Crystal & Space group & System & Functional & Remark & Surface energy γ [J/m²] \\
\hline
Tl$_2$CuVTe$_4$ & Fddd & (010) facet & r2SCAN+rVV10 & - & 0.2 \\
TaVO$_4$ & P2/c & (001) facet, outermost layer 2 O, subsurface TaV & r2SCAN+U & - & 1.6 \\
tetragonal YOF & - & (103) facet & r2SCAN & - & 1.0 \\
PdNi$_2$Zn$_3$ & P4/mmm & (110) facet, 3.9 Å thin film & GAM & doubtful: it includes the strain energy of another functional's geometry & 1.4 \\